Calculated properties

formula, symmetry, case, functional, result
"Er5Si3 on top of Si (111), with segregated As", -, -, DFT-r2SCAN, areal energy density of the interface 0.04 J/m^2
ordered WTe1.5Se0.5, Pm, calculated at 300 K, r²SCAN+rVV10, median mean free path (MFP) of heat-conducting phonons 65 nm; median phonon group velocity (heat-carrying modes) 2.1 km/s; median lifetime of heat-carrying phonons 23 ps